Calculated properties

monoclinic Hf2InTe4 (#10); SG4; N(E) within ~0.2 eV of EF: 0.411 states/eV per atom
perovskite Ti3AlC, +1.5% uniaxial strain along [110]; HSE06; N(E) within ~0.2 eV of EF: 0.437 states/eV per atom; strain energy: 2.584 meV atom⁻¹; uniaxial stress σ (positive in tension): 3.839 GPa
β-WB (#63); LDA+SOC; N(E) within ~0.2 eV of EF: 0.410 states/eV per atom; ⟨vF⟩: 6.225 10⁵ m/s
orthorhombic BaRu2O6(010) surface (#55), 10.1 Å film; r²SCAN; N(E) within ~0.2 eV of EF: 0.684 states/eV per atom
monoclinic TaNb3AsP3 (#8), -4.5% biaxial strain in the (001) plane; LDA; N(E) within ~0.2 eV of EF: 0.140 states/eV per atom
trigonal Co3Zn2Pb (#164); LDA; N(E) within ~0.2 eV of EF: 0.533 states/eV per atom
monoclinic Sr2Ag3In (#8), at 3 GPa; PBEsol; N(E) within ~0.2 eV of EF: 0.576 states/eV per atom
tetragonal La2SbO2(101) surface (#139), 3.8 Å film; HSE06 (remark: doubtful: the cells may differ in a second way, such as a distortion that only some of them made, so their differences needn't come from the stated change); N(E) within ~0.2 eV of EF: 0.377 states/eV per atom
PtSeTe (P-3m1), -2.25% uniaxial strain along [1-100]; BEEF-vdW; N(E) within ~0.2 eV of EF: 0.400 states/eV per atom; strain energy: 3.467 meV atom⁻¹; uniaxial stress σ (positive in tension): -2.000 GPa
TiMnTe4 (C2/m), at 4 GPa; optB88-vdW; N(E) within ~0.2 eV of EF: 0.484 states/eV per atom; spin polarization P close to the Fermi level: 38.37 %; maximum spin magnetic moment on a single atom: 3.149 μB
tetragonal TiFePtNi (#99), on the lattice of MnFePtNi; WC; N(E) within ~0.2 eV of EF: 1.182 states/eV per atom; ⟨vF⟩: 2.380 10⁵ m/s; spin polarization P close to the Fermi level: -58.96 %; maximum spin magnetic moment on a single atom: 2.819 μB
cubic MnCo2 (#227); PBEsol+SOC; N(E) within ~0.2 eV of EF: 1.102 states/eV per atom; maximum spin magnetic moment on a single atom: 3.461 μB; max. abs. orbital moment on a single atom: 0.085 μB